* CuPbF₆ (#148): DFT (PBEsol) unit cell volume (hexagonal axes, Z = 3) 354.2 Å³
* RbAc₂I₇ (#65): r2SCAN+rVV10 unit cell volume 1072 Å³, number of atoms in the cell 20, volume per atom 53.61 Å³
* V2MoSn (Ama2): DFT (PBEsol) unit cell volume 243.0 Å³, number of formula units Z 4, volume per atom 15.19 Å³
* hexagonal lithium antimonide: DFT (PBEsol) unit cell volume 155.3 Å³, number of atoms in the cell 8
* AuOCl (P-1): r2SCAN+D3(BJ) unit cell volume 109.9 Å³, number of atoms in the cell 6
* Hf₂SiGeO₈ (#71): DFT (PBEsol) unit cell volume 252.0 Å³, number of atoms in the cell 24, volume per atom 10.50 Å³
* Y₂OsNiSi₄ (#6): PET-OMat-S (machine-learned potential) unit cell volume (8 atoms) 138.3 Å³, volume per atom 17.28 Å³
* V₃O₂F₄ (#31): PET-OMat-S (machine-learned potential) unit cell volume (Z = 2) 218.1 Å³
* Ta₂W₂GeSi₇ (#44): PET-OMat-S (machine-learned potential) unit cell volume 345.9 Å³, number of formula units Z 2
* Co₄SiGe₃ (#8): DFT (PBE) unit cell volume 210.8 Å³, number of formula units Z 2
* ZrNiSi₂ (#99): DFT (PBEsol) unit cell volume 58.35 Å³, number of atoms in the cell 4
* SrPt3As (P4mm): r2SCAN meta-GGA unit cell volume 96.75 Å³, number of atoms in the cell 5, volume per atom 19.35 Å³
* C14H13AuCl2N4O2 (P-1): r2SCAN+rVV10 unit cell volume 737.3 Å³, number of formula units Z 2
* Th₄N₄Cl₃F (#8): DFT (PBEsol) unit cell volume (24 atoms) 530.6 Å³
* YGaO₂Te (#99): DFT-LDA unit cell volume 87.53 Å³, number of atoms in the cell 5, volume per atom 17.51 Å³
* Pd₅Ag₃ (#65): DFT-LDA unit cell volume (Z = 2) 236.8 Å³